First-principles data

trigonal copper palladium telluride (Cu2PdTe6) (space group P-31m) / r²SCAN+rVV10 / cell volume V (Z = 1): 213.3 Å³
rhombohedral iron sulfide (Fe2S3) (space group R-3c) / r²SCAN / volume of the conventional unit cell (hexagonal axes): 410.5 Å³ / number of atoms in the cell: 30
ZnPo (space group P63mc) / PBEsol+SOC / unit cell volume: 126.0 Å³ / number of atoms in the cell: 4
monoclinic rubidium potassium lead antimonide (RbKPb2Sb2) (space group Cm) / HSE06 / conventional cell volume: 477.1 Å³ / number of atoms in the cell: 12 / volume per atom: 39.76 Å³